First-principles data

In2BiTe (space group P-3m1) (no spin) was studied in r2SCAN+rVV10, where its volume equals 37.3 Å³/atom. Within r2SCAN+rVV10, cubic Pr3Au3Bi4 (space group I-43d, no. 220) is found to have a volume of 27.0 Å³/atom. Within HSE06+D3(BJ), rhombohedral In4Se3S (space group R3m, no. 160) is found to have a volume of 27.4 Å³/atom. monoclinic ThZr5Ni2 (space group P21/m, no. 11) was studied in r²SCAN, where its volume equals 21.1 Å³/atom.